First-principles data

Q: What does r2SCAN+rVV10 give for C₁₆H₁₀O₁₀Zn₂ [P1̄, triclinic]?
A: The second-order elastic constant C11 is 57.8 GPa, the second-order elastic constant C12 is 24.3 GPa, the second-order elastic constant C13 is 30.0 GPa, the second-order elastic constant C22 is 47.2 GPa, the second-order elastic constant C23 is 15.0 GPa and the second-order elastic constant C33 is 45.8 GPa.

Task: estimate the r²SCAN result for In₅Mg₆ [Cmmm, orthorhombic].
Answer: width of the photon-energy range with hyperbolic dispersion 0.00 eV and interband ε2 averaged over 800–2500 nm 54

Q: What does HSE06 give for CdBr₂·2H₂O [C2/m, monoclinic]?
A: The calculated E_gap is 4.32 eV.

Q: What does r²SCAN give for Ni3Ir3Ga2 [Pmmm]?
A: The density of states at the Fermi level is 0.57 per eV per atom.